{"formula": "Ba2LaInS5", "sg": "Cmc21", "xc": "r2SCAN+rVV10 and r2SCAN", "electron Frohlich coupling": 1.47, "electron polaron binding [meV]": 45, "electron polaron mass [m_e]": 0.43, "hole Frohlich coupling": 2.79, "hole polaron binding [meV]": 88, "mean longitudinal polar phonon [meV]": 30}
{"formula": "Yb4As2O", "sg": "I4/mmm", "xc": "r2SCAN meta-GGA", "field gradient Vzz (As) [×10²¹ V/m²]": -5.55, "field gradient's asymmetry (As)": 0.00, "quadrupole coupling size (As) [MHz]": 41.7, "highest NQR line (As) [MHz]": 20.9, "field gradient Vzz (O) [×10²¹ V/m²]": 3.85, "field gradient's asymmetry (O)": 0.00}
{"formula": "MgFeScO4", "sg": "Imma", "xc": "r2SCAN+U", "energy above hull [meV/atom]": 48, "density [g/cm³]": 4.03}
{"formula": "AgRh2Se4", "sg": "Fd-3m", "xc": "r2SCAN meta-GGA", "plasma frequency [eV]": 1.96, "rms Fermi velocity [×10⁵ m/s]": 1.98, "resistivity times mean free path [×10⁻¹⁶ Ω m²]": 27.2}
{"formula": "Sr4SiGeO8", "sg": "F222", "case": "+1.5% shear deformation between [100] and [001]", "xc": "rigid-ion Morse (force field)", "lowest optical phonon at the zone centre (negative if imaginary) [cm⁻¹]": 50.63}
{"formula": "Sr7CaZr8(BO3)16", "sg": "R-3", "xc": "r2SCAN0", "net moment [μB per atom]": 0.00}
{"formula": "Mg3Au2In", "sg": "P4/mmm", "xc": "GGA-PBEsol", "bulk modulus [GPa]": 67}
{"formula": "CoNi", "sg": "Pmma", "xc": "GGA-PBEsol", "electron phonon coupling lambda (carriers by spin, minority)": 0.35, "transport electron phonon coupling (carriers by spin, minority)": 0.39}
{"formula": "Cs3LaPu2Te6", "sg": "C2/m", "xc": "r2SCAN+rVV10", "sizes of spin moments (with spin-orbit coupling, Pu) [μB]": 4.80}
{"formula": "In4SbS3", "sg": "I4/mmm", "xc": "GGA-PBEsol", "logarithmic mean energy of the phonons that couple [meV]": 12.4, "London penetration depth without defects [nm]": 52, "coherence length without defects [nm]": 72, "spread of the superconducting gap over the Fermi surface [%]": 37, "product of λ and the phonons' mean square energy [meV²]": 204}
{"formula": "AgTe2Se", "sg": "R3m", "xc": "r2SCAN+rVV10", "permittivity at 633 nm (ε1)": -34, "permittivity at 633 nm (ε2)": 24}
{"formula": "KSrTaS4", "sg": "P21/m", "xc": "r2SCAN+rVV10", "electron density of states mass [m_e]": 1.6, "effective density of conduction states at 300 K [per cm³]": 5.2e+19, "distance to the next conduction band [eV]": 0.30, "hole mass [m_e]": 1.3, "hole density of states mass [m_e]": 3.9, "effective density of valence states at 300 K [per cm³]": 1.9e+20}
{"formula": "HfZrO4", "sg": "Pc", "case": "Sc on Hf's site next to Ta on Hf's site, an ordered alloy", "xc": "r2SCAN meta-GGA", "remark": "some electrons of Sc_Hf–Ta_Hf(-4) may be the host's own; some electrons of Sc_Hf–Ta_Hf(-5) may be the host's own", "transition level above valence band (-4/-5) [eV]": 4.74}
{"formula": "TeSe5", "sg": "C2", "xc": "r2SCAN+rVV10", "remark": "without LO-TO splitting", "top optical phonon [cm⁻¹]": 231}
{"formula": "BiGa2S4", "sg": "P4/nnc", "case": "holes", "xc": "r2SCAN + SOC", "highest power factor over relaxation time (300 K) [×10¹⁰ W/(m K² s)]": 12, "highest power factor over relaxation time (600 K) [×10¹⁰ W/(m K² s)]": 19, "highest power factor over relaxation time (900 K) [×10¹⁰ W/(m K² s)]": 20}
{"formula": "Rb3Na2I5", "sg": "Immm", "xc": "GGA-PBEsol", "remark": "without LO-TO splitting", "top optical phonon [cm⁻¹]": 166}
{"formula": "YAlSe3", "sg": "Cmc21", "xc": "r2SCAN+rVV10", "electron mass (along a) [m_e]": 0.27, "electron mass (along c) [m_e]": 1.6, "electron mass (along b) [m_e]": 5.1}
{"formula": "Zr3AlC2 MAX phase", "case": "at T = 300 K", "xc": "r2SCAN meta-GGA", "median free path (heat carriers) [nm]": 54, "median speed (heat carriers) [km/s]": 3.9, "median lifetime (heat carriers) [ps]": 13}
{"formula": "TlGdW2O8", "sg": "C2/c", "xc": "r2SCAN meta-GGA", "theoretical least direct gap [eV]": 3.70, "theoretical band gap with spin-orbit coupling [eV]": 3.56}
{"formula": "tetragonal Ga2AsP(112) [zincblende (110)]/perovskite GdScO3(100)", "xc": "r2SCAN+rVV10", "work of separation [J/m²]": 1.39, "shortest distance across [Å]": 1.92, "interface dipole [eV]": 1.30}
{"formula": "SrSnGe2S6", "sg": "C2/c", "xc": "r2SCAN+rVV10", "theoretical least direct gap [eV]": 1.58, "theoretical band gap with spin-orbit coupling [eV]": 1.51}
{"formula": "Nb2Mo4O17", "sg": "P-1", "xc": "r2SCAN, of the electrons alone, at long wavelengths", "refractive index": 2.243, "birefringence": 0.341}
{"formula": "Rb2SiI6", "sg": "Fm-3m", "xc": "HSE06 hybrid DFT", "theoretical band gap [eV]": 0.67}
{"formula": "CaPd5Si", "sg": "P4/mmm", "xc": "SevenNet-l3i5 (machine-learned potential)", "lowest optical phonon at the zone centre (negative if imaginary) [cm⁻¹]": 84.31}
{"formula": "Ca7Mg2N6", "sg": "C2/m", "xc": "r2SCAN meta-GGA", "isochoric specific heat at 298 K [J/(g K)]": 0.755}
{"formula": "Cs3Pb4F12", "sg": "Im-3m", "xc": "r2SCAN meta-GGA", "reflectance (450 nm) [%]": 5, "reflectance (550 nm) [%]": 4, "reflectance (633 nm) [%]": 2, "reflectance (650 nm) [%]": 2}
{"formula": "Y4ZrN3Cl4", "sg": "R-3m", "xc": "r2SCAN+D4", "bulk modulus [GPa]": 50}
{"formula": "Ir2In2B", "sg": "Immm", "xc": "AM05", "remark": "doubtful: it includes the strain energy of another functional's geometry", "energy of formation [eV per atom]": -0.20}
{"formula": "ZrW2O8", "sg": "Pmn21", "xc": "r2SCAN meta-GGA", "hole mass (along c) [m_e]": 2.1, "hole mass (along a) [m_e]": 7.1, "hole mass (along b) [m_e]": 9.1}
{"formula": "SnPtS2Te2", "sg": "P3m1", "xc": "rVV10", "remark": "doubtful: it relaxed to a cell whose proportions differ from the given one's by over 8%", "density of states within about 0.4 eV of the Fermi level [states/eV per atom]": 0.425, "shear modulus (Hill average) [GPa]": 13.05, "Young's modulus (Hill average) [GPa]": 35.55, "elastic constant C11 [GPa]": 84.74, "elastic constant C12 [GPa]": 48.47, "elastic constant C13 [GPa]": 31.63}
{"formula": "CaGe2O5", "sg": "P-1", "xc": "evGW0@r2SCAN", "theoretical band gap [eV]": 5.40}
{"formula": "calcite-type cadmium carbonate", "case": "at a pressure of 1.5 GPa", "xc": "r2SCAN meta-GGA", "elastic constant C33 [GPa]": 111.1, "elastic constant C44 [GPa]": 39.21, "Poisson's ratio (Hill average)": 0.353, "longitudinal speed of sound in a polycrystal [km/s]": 5.714, "transverse speed of sound in a polycrystal [km/s]": 2.720, "elastic Debye temperature [K]": 404.6}